r2SCAN+rVV10 gives Bi$_2$GeTe$_4$ (0001) (R$\bar{3}$m)/Si (110) (Fd$\bar{3}$m), fit 2 a work of separation of 0.752 J/m², a shortest distance across of 2.51 Å and an interface dipole of 0.0945 eV.
r2SCAN+rVV10 predicts that NaNO$_3$ (10$\bar{1}$4) (R$\bar{3}$c)/CuGaS$_2$ (110) (I$\bar{4}$2d) has a work of separation of 0.469 J/m², a shortest distance across of 2.09 Å and an interface dipole of -0.935 eV.
r2SCAN+rVV10 predicts that Fm-3m Co2MnSi(110) on Im-3m K(110) has a work of separation of 1.12 J/m², a shortest distance across of 3.02 Å and a contact potential of 2.38 eV.
r2SCAN+rVV10 gives P42/nmc ZrO2(001) on R-3m SrCeN2(10-14) a work of separation of 1.41 J/m², a shortest distance across of 2.32 Å and an interface dipole of 2.69 eV.
r2SCAN+rVV10 predicts that SrO (100) (Fm$\bar{3}$m)/MgIn$_2$S$_4$ (100) (Fd$\bar{3}$m) has a work of separation of 0.59 J/m², a shortest distance across of 2.11 Å and an interface dipole of -2.60 eV.
r2SCAN+rVV10 gives YSi$_2$ (11$\bar{2}$0) (P6/mmm)/Co$_2$MnSi (111) (Fm$\bar{3}$m) a work of separation of 4.30 J/m², a shortest distance across of 2.22 Å and a contact potential of -0.14 eV.
r2SCAN+rVV10 predicts that Mg$_4$Ta$_2$O$_9$ (0001) (P$\bar{3}$c1)/TeO$_3$ (0001) (R$\bar{3}$c), fit 2 has a work of separation of 3.18 J/m², a shortest distance across of 1.88 Å and an interface dipole of -3.49 eV.
r2SCAN+rVV10 gives TaB$_2$ (0001) (P6/mmm)/Ta$_2$GaC (0001) (P6$_3$/mmc) a work of separation of 6.74 J/m², a shortest distance across of 3.01 Å and a contact potential of -0.174 eV.